Calculated properties

We ran vdW-DF-cx on BaZnF₄ in Cmc2₁ and found that its cell volume (Z = 4) is 355.4 Å³ and its volume per atom is 14.81 Å³. We ran GGA-PBEsol on Sc₂Al₂BiSb in I4mm and found that its unit cell volume is 261.6 Å³ and its number of formula units Z is 2. We ran r2SCAN+rVV10 on CO2 in P42/mnm and found that its unit-cell volume is 78.23 Å³ and its number of atoms in the cell is 6. When YAgF₄ in P4/mmm is calculated with WC, the volume of the unit cell (Z = 1) is 84.59 Å³. We ran r2SCAN+U on MnScTiO₄ in Imma and found that its cell volume is 335.7 Å³ and its number of atoms in the cell is 28. We ran HSE on Sr₂NiAgSi₆ in Amm2 and found that its unit-cell volume (Z = 2) is 367.2 Å³. We ran r²SCAN on SnGe in P-3m1 and found that its conventional cell volume is 116.2 Å³ and its number of formula units Z is 2. When CsRbZnBrCl₃ in Pnma is calculated with r²SCAN, the unit cell volume is 924.0 Å³ and the number of formula units Z is 4. When Mn₃Ga₄ in P4/mmm is calculated with r²SCAN, the unit-cell volume (Z = 1) is 107.9 Å³ and the volume per atom is 15.41 Å³. We ran r²SCAN on ordered GeS₀.₂Se₀.₆Te₀.₂ in R3m and found that its volume of the unit cell (hexagonal axes, 30 atoms) is 720.7 Å³. We ran PET-OMAD-S (machine-learned potential) on In₂Ga₅As₂Sb₅ in Cm and found that its unit cell volume is 793.0 Å³, its number of formula units Z is 2 and its volume per atom is 28.32 Å³. When Nb₃RuCN₃ in Pm is calculated with r²SCAN, the cell volume V is 86.13 Å³ and the number of formula units Z is 1.